First-principles data

With r2SCAN, we obtain for Tl2ZnO2 [C2/c] a magnetic moment of 0.00 μB per formula unit.
With r2SCAN, we obtain for silver tetrafluoroaurate [P4/mcc] a magnetic moment per formula unit of 0.00 μB.
Calculations on MnSrF6 [R-3m] with LDA (remark: other calculations of this phase find no net moment) yield a magnetic moment of 3.00 μB/formula unit.
Calculations on NbZr2Si2 [P4/mbm] with r2SCAN yield a total magnetic moment per formula unit of 0.00 μB.
With HSE06, we obtain for HgLiB3O6 [P-1] a net moment of 0.00 μB/formula unit.
Calculations on Nb4MoFe [P4/mmm] with r2SCAN yield a magnetic moment of 0.00 μB per formula unit.
With HSE03, we obtain for Sn2VTiO8 [Immm] (remark: another spin order may be lower) a net magnetic moment of 1.00 μB per formula unit.
Calculations on SnNp3Rb3S8 [R-3m] with r2SCAN+rVV10 yield a total magnetic moment of 0.00 μB per formula unit.
With r2SCAN+D4, we obtain for β-zirconium nitride bromide a total magnetic moment of 0.00 μB per formula unit.
With r2SCAN+rVV10, we obtain for AsON [Pmn2_1] a total spin moment of 0.00 μB per formula unit.
Calculations on HgAu3 [R-3m] with r2SCAN+rVV10 yield a net moment of 0.00 μB/formula unit.
With PBE, we obtain for L12 FePt3 [Pm-3m] (remark: in its own antiferromagnetic order) a net magnetic moment of 0.00 μB per formula unit.
With HSE06, we obtain for 2H-LiNbSe2 [P63/mmc] a magnetic moment of 0.00 μB per formula unit.
Calculations on CuNpPO [P4/nmm] with r2SCAN (remark: other calculations of this phase find no net moment) yield a net magnetic moment of 3.13 μB per formula unit.
With r2SCAN+U, we obtain for nickel dichromate [P6_3/m] (remark: the magnetic order is undecided) a magnetic moment per formula unit of 0.00 μB.
Calculations on TiZn2Te4 [Pm] with r2SCAN+rVV10 yield a net magnetic moment of 0.00 μB per formula unit.